DFT results

Compound & Space group & Method & Remark & Result \\
\hline
Ca2 Pt1 Se1 & #123 & TM & - & volume of the unit cell 100.2 Å³; number of formula units Z 1; volume per atom 25.04 Å³ \\
NaNiMnO4 & R-3m & r²SCAN & - & conventional cell volume (hexagonal axes, Z = 6) 426.3 Å³; volume per atom 10.15 Å³ \\
Pb1 Se1 & #217 & LDA & - & cell volume V (16 atoms) 805.4 Å³; volume per atom 50.34 Å³ \\
Al2 Ga4 Ti3 Zn1 & #65 & r²SCAN & - & volume of the conventional unit cell 305.6 Å³; number of formula units Z 2 \\
Au4 Ge3 & #166 & PBE+D3 & doubtful: it relaxed to a cell whose proportions differ from the given one's by over 8% & unit cell volume (hexagonal axes) 405.3 Å³; number of atoms in the cell 21 \\
Al4 C2 Si1 & #160 & PBE & - & conventional cell volume (hexagonal axes, Z = 3) 295.9 Å³ \\
Au1 Ba1 Bi2 Ir1 & #11 & r2SCAN+rVV10 & - & cell volume V 264.2 Å³; number of formula units Z 2 \\
Al1 N4 Sc2 Y1 & #6 & SevenNet-l3i5 (machine-learned potential) & - & volume of the conventional unit cell 110.2 Å³; number of formula units Z 1 \\
LiAcS2 & R-3m & r2SCAN+rVV10 & - & unit cell volume (hexagonal axes, Z = 3) 296.0 Å³ \\
Co4 Fe1 Ga3 & #123 & r²SCAN & - & volume of the unit cell 93.12 Å³; number of atoms in the cell 8 \\
Cu9 H2 O20 P4 & #2 & r2SCAN+U & - & conventional cell volume 376.6 Å³; number of atoms in the cell 35 \\
Ag3 S4 Sb1 & #31 & r²SCAN & - & unit cell volume (16 atoms) 387.7 Å³ \\
As2 La2 Y1 & #166 & r²SCAN & - & volume of the conventional unit cell (hexagonal axes) 465.3 Å³; number of atoms in the cell 15; volume per atom 31.02 Å³ \\
Al2 B3 N1 P4 & #160 & r²SCAN & - & conventional cell volume (hexagonal axes, 30 atoms) 416.0 Å³ \\
Ag1 Bi1 S2 & #164 & r2SCAN+rVV10 & - & conventional cell volume 574.6 Å³; number of atoms in the cell 24 \\
AlIrO3 & Pc & r²SCAN & - & volume of the unit cell 788.0 Å³; number of formula units Z 16; volume per atom 9.850 Å³ \\